Formula & Symmetry & Theory & Unit cell volume [Å³] & Number of formula units Z \\
\hline
Nb12As3P & Fm-3 & SG4 & 1037 & 4 \\